DFT results

formula & space group & functional & result \\
\hline
SbAsTe3 & Pnma & r2SCAN+rVV10 & unit cell volume (Z = 4) 640.0 Å³ \\
CuCoS2 & P-6m2 & PBE & unit cell volume 197.8 Å³; number of atoms in the cell 12 \\
RhCu & Cm & PBE & unit cell volume 211.6 Å³; number of atoms in the cell 16 \\
Mn2NCl & P3m1 & PBEsol & unit cell volume (4 atoms) 50.09 Å³; volume per atom 12.52 Å³ \\
La$_{3}$V$_{6}$Ge$_{5}$ & P2/m & r²SCAN & unit cell volume 553.6 Å³; number of atoms in the cell 28 \\
Ba3AlO & Pm-3m & r2SCAN+rVV10 & unit cell volume (5 atoms) 160.9 Å³ \\
YNbSe$_{4}$ & I4$_{1}$/a & PBEsol & unit cell volume (Z = 4) 608.6 Å³ \\
C$_{12}$H$_{12}$N$_{2}$Te$_{2}$ & P$\bar{1}$ & r2SCAN+rVV10 & unit cell volume 313.3 Å³; number of atoms in the cell 28 \\
HfSnMo$_{2}$O$_{10}$ & P$\bar{1}$ & MACE-MPA-0 (machine-learned potential) & unit cell volume 248.8 Å³; number of formula units Z 1; volume per atom 17.77 Å³ \\
wurtzite BeO & P63mc & HSEsol & unit cell volume 26.84 Å³; number of formula units Z 2 \\
Cd$_{3}$HgTe$_{4}$ & P$\bar{4}$3m & Stillinger-Weber (force field) & unit cell volume 271.3 Å³; number of atoms in the cell 8 \\
LaZn$_{3}$Al & I4mm & PBEsol & unit cell volume 192.0 Å³; number of atoms in the cell 10 \\
Tb$_{5}$FeSb$_{9}$ & P4/n & PBE & unit cell volume 814.2 Å³; number of atoms in the cell 30 \\
hexagonal-diamond germanium & P6$_{3}$/mmc & LDA & unit cell volume (4 atoms) 88.65 Å³; volume per atom 22.16 Å³ \\
Zr$_{2}$GeSiO$_{8}$ & P$\bar{4}$m2 & rigid-ion Morse (force field) & unit cell volume (12 atoms) 305.7 Å³; volume per atom 25.47 Å³ \\
NaLaS$_{2}$ (sodium lanthanum sulfide) & R$\bar{3}$m & PBEsol+D3(BJ) & unit cell volume (hexagonal axes, 12 atoms) 282.1 Å³; volume per atom 23.51 Å³ \\
Cd$_{4}$ZnSe$_{2}$Te$_{3}$ & Imm2 & PET-OMat-S (machine-learned potential) & unit cell volume 646.1 Å³; number of atoms in the cell 20 \\
Mo$_{2}$W$_{5}$ & R$\bar{3}$m & OFR2 & unit cell volume (hexagonal axes, 21 atoms) 329.4 Å³ \\
LuCo$_{5}$ & P6/mmm & r²SCAN & unit cell volume (Z = 1) 80.22 Å³ \\
Li$_{2}$Ac$_{3}$Tl$_{4}$ & C2/m & r²SCAN & unit cell volume (Z = 2) 547.0 Å³ \\
LiAlSe₂ & R3̄m & PBE+D3(BJ) & unit cell volume (hexagonal axes, 12 atoms) 216.4 Å³; volume per atom 18.03 Å³ \\
NbReCl$_{6}$ & Fm$\bar{3}$m & r²SCAN & unit cell volume (32 atoms) 915.5 Å³ \\
TiCo & Cmcm & r2SCAN+rVV10 & unit cell volume 206.8 Å³; number of atoms in the cell 16 \\
La2ScInO6 & Fm-3m & MACE-MPA-0 (machine-learned potential) & unit cell volume 559.9 Å³; number of formula units Z 4 \\
CsCl-type LiPb & - & r2SCAN+D3(BJ) & unit cell volume 42.94 Å³; number of atoms in the cell 2; volume per atom 21.47 Å³ \\
BiGeSbTe₄ & R3m & LDA & unit cell volume (hexagonal axes) 637.9 Å³; number of atoms in the cell 21 \\
YNiF$_{6}$ & P4$_{2}$/mcm & PBE+U & unit cell volume 195.8 Å³; number of formula units Z 2 \\
SnO$_{2}$ (tin dioxide) & I4/m & rigid-ion Morse (force field) & unit cell volume 361.2 Å³; number of atoms in the cell 24; volume per atom 15.05 Å³ \\
CrZn$_{4}$ & I4/m & r²SCAN & unit cell volume (Z = 2) 143.5 Å³; volume per atom 14.35 Å³ \\
Ga$_{3}$Al$_{2}$N$_{2}$As$_{3}$ & R3m & PET-OMAD-S (machine-learned potential) & unit cell volume (hexagonal axes) 528.6 Å³; number of atoms in the cell 30 \\
Ta$_{4}$WVC$_{6}$ & P3m1 & PBE & unit cell volume (Z = 1) 128.8 Å³; volume per atom 10.74 Å³ \\
CuGe$_{2}$SnTe$_{5}$ & P3m1 & rev-vdW-DF2 & unit cell volume (Z = 1) 241.5 Å³ \\